First-principles data

According to r2SCAN+rVV10, CsNaSb2 (Pnma) has an electric field gradient (EFG) V_zz at cesium nuclei of 3.36 ×10²¹ V/m², an asymmetry parameter η of the Cs EFG tensor of 0.01, a Cs quadrupolar coupling constant C_Q (absolute value) of 0.278 MHz, a max. NQR freq. (Cs) of 0.060 MHz, an electric field gradient (EFG) V_zz at sodium nuclei of -0.36 ×10²¹ V/m² and an asymmetry parameter η of the Na EFG tensor of 0.72.